Simulation summary

Formula	Space group	Functional	Result
C4H11NO6P2	P-1, no. 2	r2SCAN+rVV10	me* at 25° from the (100) plane normal 0.70 mₑ; electron effective mass me* at 20° to [111] 0.99 mₑ; electron effective mass me* at 12° to [1−11] 1.2 mₑ
Li2Cu2NpSe4	C2/m	r²SCAN	me* along b 2.9 mₑ; electron mass 2° off the a-axis 9.9 mₑ
Cm2GeCl2	P-3m1, no. 164	r2SCAN+rVV10	in-plane electron effective mass m*ab 0.27 mₑ; electron effective mass me* along the c direction 0.98 mₑ
C18H22N8O2S2	P-1, no. 2	r2SCAN+rVV10	electron effective mass me* at 17° to [01−1] 1.9 mₑ; me* at 13° from the (100) plane normal 2.8 mₑ; me* at 18° from b 8.9 mₑ
C3H10NO5P	P21/c, no. 14	r2SCAN+rVV10	electron effective mass me* along the a direction 2.4 mₑ; me* along b 7.0 mₑ; conduction-band effective mass normal to the (001) plane 25 mₑ
C22H28N2O4	P-1	r2SCAN+rVV10	me* at 8° from the (100) plane normal 6.8 mₑ; me* at 19° from b 15 mₑ; electron effective mass me* at 14° to [011] 28 mₑ
VCs2Br2Cl4	I4/mmm, no. 139	r2SCAN+U+rVV10	in-plane electron effective mass m*ab 3.1 mₑ; electron effective mass me* along the c direction 5.4 mₑ
Ge4Te9	Pca21, no. 29	r2SCAN+rVV10	electron effective mass me* along the a direction 0.39 mₑ; electron effective mass me* along the c direction 1.6 mₑ; me* along b 1.7 mₑ
U2PaNa2Se6	C2/m, no. 12	r2SCAN+rVV10	me* along b 0.44 mₑ; electron effective mass me* along the a direction 0.44 mₑ; conduction-band effective mass normal to the (001) plane 0.85 mₑ
ordered PbZr0.5Ti0.5O3	R3m, no. 160	r²SCAN	in-plane electron effective mass m*ab 1.8 mₑ; electron effective mass me* along the c direction 1.6 mₑ
MgIrTaO6	P42nm	r²SCAN	in-plane electron effective mass m*ab 4.0 mₑ
AlNa2KH6	R3, no. 146	r²SCAN	in-plane electron effective mass m*ab 0.56 mₑ; electron effective mass me* along the c direction 0.43 mₑ
Hg11Ga4P4Cl16	C2/m	r2SCAN+rVV10	electron effective mass me* along the a direction 0.56 mₑ; me* along b 0.58 mₑ; conduction-band effective mass normal to the (001) plane 0.65 mₑ
Ag8GeTe6	P1	r2SCAN+rVV10	electron effective mass me* at 8° to [101] 0.21 mₑ; electron effective mass me* at 11° to [1−1−1] 0.40 mₑ; electron effective mass me* at 16° to [110] 0.55 mₑ
NiCdHgF6	P-31c, no. 163	r2SCAN+U	in-plane electron effective mass m*ab 0.47 mₑ; electron effective mass me* along the c direction 0.53 mₑ
ScAg2KCl6	R3, no. 146	r2SCAN+rVV10	in-plane electron effective mass m*ab 6.5 mₑ; electron effective mass me* along the c direction 25 mₑ